Computed values

r2SCAN predicts that rhombohedral Pd7SrBa12 (space group #148) has a nearest neighbours (Ba–Pd) of 3.12 Å and a nearest neighbours (Sr–Pd) of 3.26 Å.

HSE06+D3 predicts that Mg2BrI3 (space group Pm) (+3% uniaxial strain along [010], other dimensions held) has a lowest optical phonon at the zone centre (negative if imaginary) of 59.89 cm⁻¹.

Experimentally, TiO2 (anatase, I41/amd) has a smallest direct gap of 3.5 eV. HSE06 predicts that titanium(IV) oxide(H) has a theoretical smallest direct gap of 4.194 eV.

r2SCAN predicts that FePd13 (space group C2/m) has a states at the Fermi level per eV per atom of its element (Fe 3d) of 0.36 and a states at the Fermi level per eV per atom of its element (Pd 4d) of 0.95.

PBEsol predicts that trigonal ZnMg5S2Te4 (space group #156) ((0001) in-plane biaxial strain of +2.4%, no out-of-plane cell relaxation) has a lowest optical phonon at the zone centre (negative if imaginary) of 24.10 cm⁻¹.

r2SCAN predicts that hexagonal CuMoP2 (space group #194) has a states at the Fermi level of 0.33 per eV per atom.

HISS+SOC predicts that orthorhombic Ga4NP2As (space group #25) has a theoretical band gap of 1.32 eV.

r2SCAN+rVV10 predicts that amorphous Si81Zr10B9 oxynitride with 16% N (remark: a learned potential made the glass) has a harmonic heat capacity (500 K) of 0.896 J/(g K) and a harmonic heat capacity (600 K) of 0.956 J/(g K).

r2SCAN+rVV10 gives rhombohedral Pt2S3 (platinum sesquisulfide) (space group #166) a density of 8.97 g/cm³, an energy above competing phases of 79 meV/atom, a cohesive energy of 4.66 eV/atom and a states at Fermi level of 0.21 per eV per atom.

PBEsol gives orthorhombic Co2RhSc3Ge3(010) (space group #38) (11.0 Å slab) a work function of 3.76 eV.

r2SCAN gives SrPd2SnSb (space group P4/nmm) a permittivity at 633 nm (ε1) of -8.9 and a permittivity at 633 nm (ε2) of 9.1.

r2SCAN+rVV10 predicts that rhombohedral RhPt3Te8 (space group #166) has an electrons per atom (filled shells, Te 5p) of 4.1 and a band centre from the Fermi level (filled shells, Te 5p) of -3.25 eV.

HSE06 gives NiSi2P3 (space group Cm) (Cm order) a density of states within about 0.4 eV of the Fermi level of 0.198 states/eV per atom.

r2SCAN predicts that monoclinic RbAgN2O6 (space group #14) has an electrons per atom (filled shells, O 2p) of 4.5 and a band centre from the valence band top (filled shells, O 2p) of -3.79 eV.

r2SCAN gives cubic Fe3Ti3N (space group #227) a field gradient Vzz (Ti) of -2.47 ×10²¹ V/m², a field gradient's asymmetry (Ti) of 0.50, a quadrupole coupling size (Ti) of 14.7 MHz, a highest NQR line (Ti) of 3.07 MHz, a field gradient Vzz (N) of -0.16 ×10²¹ V/m² and a field gradient's asymmetry (N) of 0.00.

r2SCAN predicts that anti-CdI2-type Ti2O (space group P-3m1) has a shear modulus of 121 GPa and a Young's modulus of 302 GPa.

r2SCAN gives tetragonal Al9Pd2Y (space group #141) a width of hyperbolic range of 0.00 eV and a mean interband ε2 from 800 to 2500 nm of 74.

HSE06+SOC gives monoclinic ScSe2 (space group #12) a undoped Seebeck coefficient (best conducting, 900 K) of -314 μV/K and a undoped Seebeck coefficient (second, 900 K) of -158 μV/K.

PET-MAD-S 1.6 (machine-learned potential) predicts that LaMgHfAs3 (space group P21/m) has a volume of 23.6 Å³/atom.

r2SCAN with HSE06 band edges gives Li incorporated on the Zn sublattice in rhombohedral PtZnBa3O6 (space group #167) a transition level above valence band (0/-1) of 1.00 eV and a transition level below conduction band (0/-1) of 3.31 eV.

r2SCAN gives rock-salt lithium chloride a mean on site force constant (Li) of 25 N/m and a mean on site force constant (Cl) of 51 N/m.

HSE06 predicts that CdAlF5 (space group Immm) has a theoretical smallest direct gap of 7.208 eV and a median energy of the optical transitions of 18.01 eV.

r2SCAN predicts that L21 InAu2U(100) (2 Au termination above UIn) has a work function of 4.57 eV.

r2SCAN with HSE06 band edges gives C incorporated on the O sublattice in triclinic WLi4O5 (space group #2) (2i position, fractional coordinates 0.37, 0.18, 0.96) (remark: further charges may be stable) a transition level above valence band (+4/+2) of 2.62 eV, a transition level below conduction band (+4/+2) of 2.44 eV, a transition level above valence band (+2/-2) of 2.96 eV and a transition level below conduction band (+2/-2) of 2.10 eV.

rev-vdW-DF2 gives trigonal MnCa2I6 (space group #162) an elastic constant C44 of 5.09 GPa, a largest spin moment on one atom of 4.346 μB, a magnetocrystalline anisotropy (positive for an easy axis) of -0.007 meV/atom, a magnetocrystalline anisotropy per volume (positive for an easy axis) of -0.028 MJ/m³, an orbital moment of the most magnetic element of 0.027 μB and a Poisson's ratio (Hill average) of 0.270.

PBEsol gives orthorhombic Al5Ru6Ta (space group #65) a formation energy of -0.67 eV/atom.

r2SCAN predicts that orthorhombic Ta2TiGe6 (space group #21) (+2.4% [001] uniaxial strain, lateral dimensions fixed) has a theoretical band gap of 0.00 eV.

r2SCAN predicts that hexagonal AlZnZr4C2 (space group #187) has an absorption of a small sphere in water (400 to 700 nm) of 16 μm²/μm³ and an absorption of a small sphere in water (700 to 1350 nm) of 7.1 μm²/μm³.

r2SCAN+rVV10 predicts that NaCd2GaTe4 (space group I-42m) has an electron mass (in the ab plane) of 0.14 m_e and an electron mass (along c) of 0.15 m_e.

r2SCAN predicts that orthorhombic RhCo6Fe (space group #38) has a plasma frequency of 6.12 eV, a rms Fermi velocity of 5.27 ×10⁵ m/s, a resistivity times mean free path of 8.52 ×10⁻¹⁶ Ω m², a lowest plasma frequency of 5.90 eV, a highest plasma frequency of 6.52 eV and a resistivity times mean free path along best axis of 6.67 ×10⁻¹⁶ Ω m².

r2SCAN+rVV10 predicts that ZnIn2Te3Se (space group P1) has an elastic constant (C45) of 0.2 GPa, an elastic constant (C46) of 0.1 GPa and an elastic constant (C56) of 0.0 GPa.

r2SCAN gives CuCrSnS4 (space group Imma) an electrons per atom (filled shells, Sn 5p) of 2.0, an electrons per atom (filled shells, S 3p) of 4.7 and a band centre from the valence band top (filled shells, S 3p) of -3.40 eV.